Crystal	Symmetry	System	lab value	Functional	Remark	Result
GaPdHf	P6̄2c	-	-	r2SCAN	-	occupation n_5d per Hf atom 2.9; centroid of the occupied Hf 5d PDOS (E_F = 0) -2.65 eV; occupation n_4d per Pd atom 9.1; centroid of the occupied Pd 4d PDOS (E_F = 0) -4.20 eV; occupation n_4s per Ga atom 1.1; centroid of the occupied Ga 4s PDOS (E_F = 0) -6.99 eV
a-Sn₀.₃₉In₀.₂₂Zn₀.₂₂Al₀.₁₇Ox	-	-	-	r2SCAN+rVV10	a learned potential made the glass; this method failed its lab check; its conductivities tend to be low	thermal conductivity (Allen-Feldman, 300 K) 0.775 W m-1 K-1; thermal diffusivity κ/(ρc) at room temperature 0.311 mm²/s
Ni₂CoW₂Si₄	P3m1	-	-	r2SCAN	-	calculated bandgap 0.00 eV
Cr₂BiCsO₈	P3̄	-	-	r2SCAN shifted to the HSE06 gap	-	n_o(589 nm) 2.19; n (E ∥ c, λ = 589 nm) 2.16
V7Co	Pm-3	-	-	PBEsol	-	near-Fermi-level density of states (DOS, window half-width ≈ 0.2 eV) 1.183 states/eV per atom
Ni₃Co	I4/mmm	-	-	r2SCAN	-	crystallographic density D_x 9.25 g/cm^3; energy above the convex hull of competing phases 25 meV/atom; cohesive energy 4.66 eV per atom; D(E_F) 1.17 per eV per atom
Mg2GeO4	Fd-3m	-	-	r2SCAN	-	total magnetic moment per atom 0.00 μB per atom
bcc Cr(100) on top of cubic C(111), fit 2	-	-	-	r2SCAN+rVV10 with HSE06 band edges	this method failed a lab check: a barrier's change between two metals on one substrate	Schottky barrier height for electrons 3.88 eV; Schottky barrier height for holes 1.43 eV
MoTa₄Ti	F4̄3m	-	-	vdW-DF2	-	bulk modulus B_0 156 GPa
Pt₄Co₂Cu₂Fe	Cm	-	-	PBEsol+DMFT	-	largest local d moment surviving at long times in the paramagnet 2.705 Bohr magnetons; largest equal-time local magnetic moment of any d shell 2.888 Bohr magnetons
Be₃Ta	R3̄m	-	-	r2SCAN	-	rigidity modulus 151 GPa; elastic modulus 349 GPa
UCs₂O₄	I4/mmm	-	-	r2SCAN	-	average on-site harmonic force constant for cesium 43 N/m; average on-site harmonic force constant for uranium 623 N/m; average on-site harmonic force constant for oxygen 136 N/m
K₃CO₃F	R3̄c	-	-	r2SCAN shifted to the HSE06 gap	-	n_o(589 nm) 1.54; n (E ∥ c, λ = 589 nm) 1.45
CaF2-type NiSi₂(110) on top of rhombohedral BiAlO₃(112̄0)	-	-	-	r2SCAN+rVV10 with HSE06 band edges	this method failed a lab check: a barrier's change between two metals on one substrate	Schottky barrier height for holes 3.09 eV
CaPtSi	P213	(100) surface, ending in Si over Ca	-	r2SCAN	-	direction-averaged surface stress (tensile positive) 0.7 N/m
Ru₂BaGe₂	Fddd	under 6 GPa pressure	-	r2SCAN	-	a 6.230 Å; b lattice parameter 10.44 Å; cell length c 12.59 Å; crystallographic density D_x 7.865 g/cm^3; mean distance to the closest neighbouring atom 2.564 Å; min. Ba–1NN distance 3.358 Å
Mo2IrSi3	P4/mmm	+3% biaxial strain in the (110) plane	-	HSE06	-	lowest zone-center optical phonon frequency (negative if imaginary) 10.82 cm^-1
Al₂AsP	P4̄m2	arsenic antisite on the phosphorus site, in the growth regime where the defect forms most readily	-	r2SCAN with HSE06 band edges	-	defect formation energy at the valence band maximum (q = 0) 0.01 eV
C₁₆H₁₆Cl₂N₄	P1̄	-	-	r2SCAN + spin-orbit coupling	-	valence-band spin splitting Δ_v 0.00 meV; valence-band spin-splitting coefficient α 0.00 eV Å; magnitude of the conduction-band spin splitting 0.00 meV; spin-splitting coefficient α for conduction electrons 0.00 eV Å
SnAgBa	Imm2	-	-	r2SCAN	-	C11 88.8 GPa; C12 23.0 GPa; C13 27.7 GPa; C22 57.6 GPa; C23 27.4 GPa; C33 68.5 GPa
Cu2HgSnTe3S	Cm	holes	-	r2SCAN + spin-orbit coupling	The undoped crystal's own electrons and holes change the coefficient by 10 μV/K or more up to 10²⁰ per cm³ at 300 K, up to 10²⁰ at 600 K and up to 10²⁰ at 900 K, and the second set's often at heavier doping and lower temperature too. Those values, of which some even have their sign reversed, hang on the overlap, and on giving electrons and holes the same relaxation time. r2SCAN can close a real gap. HSE06 gives these bands a gap of 0.25 eV	S at carrier concentration 1e+18 cm⁻³ and T = 600 K -10 μV/K; S at carrier concentration 1e+19 cm⁻³ and T = 600 K 1 μV/K; S at carrier concentration 1e+20 cm⁻³ and T = 600 K 74 μV/K; S at carrier concentration 1e+21 cm⁻³ and T = 600 K 87 μV/K
SnCo₂Sc₂	Cmmm	-	-	r2SCAN + spin-orbit coupling	-	spin magnetisation 0.25 T
Zn₇MgO₈	P3m1	oxygen interstitial, in the growth regime where the defect forms most readily	-	r2SCAN with HSE06 band edges	further charges may be stable	defect formation energy at mid-gap 2.91 eV
scheelite-type NaIO₄	-	-	formation enthalpy = -429.28 kJ/mol (298 K)	r2SCAN+rVV10	-	formation enthalpy -0.75 eV per atom
AgGdGe	P6₃/mmc	-	-	PBEsol	-	formation enthalpy -0.64 eV per atom
AlPd₃La₄	Pmm2	-	-	r2SCAN	-	V_zz at the Al nucleus 1.62 ×10²¹ V/m²; EFG asymmetry (Al) 0.60; magnitude of the Al quadrupole coupling constant 5.73 MHz; highest Al NQR frequency 1.62 MHz
GaInCu₂Se₄	I4̄2m	n-type carriers	-	HSE06 + spin-orbit coupling	-	S at carrier concentration 1e+18 cm⁻³ and T = 300 K -203 μV/K; S at carrier concentration 1e+19 cm⁻³ and T = 300 K -68 μV/K; S at carrier concentration 1e+20 cm⁻³ and T = 300 K -33 μV/K
MgTe	R3̄m	-	-	r2SCAN+rVV10 shifted to the HSE06 gap	-	long-wavelength index of refraction 2.19; optical permittivity ε_opt 4.78; 589 nm refractive index 2.31; birefringence Δn at long wavelengths 0.032; Δn(589 nm) 0.038; Abbe value 13
Ba4As2HBr	R-3m	+1.5% biaxial strain in the (0001) plane	-	PBEsol	doubtful	average high-frequency dielectric constant 7.222; orientationally averaged refractive index in the long-wavelength limit 2.687
AlInCu₂Te₄	I4̄2m	for T = 600 K	-	r2SCAN+rVV10	-	lattice contribution to the thermal conductivity along a within one grain of size 100 nm 2.2 W m-1 K-1; b-axis lattice thermal conductivity of a single 100 nm grain 2.2 W m-1 K-1; κ_L ∥ c (within one 100 nm grain) 1.7 W m-1 K-1
Fe₄ZrCaSi₄	P4/mmm	-	-	r2SCAN	-	worst-axis resistivity scaling figure of merit ρ_0 × λ 25.4 ×10⁻¹⁶ Ω m²; transport spin polarization P_t 68 %
(001)-oriented YbCs₂Cl₄ surface	I4/mmm	outermost layer Cl, subsurface Cs	-	r2SCAN+rVV10	The ionisation energy lies outside the usual range, so it may be wrong	surface energy 0.16 J m-2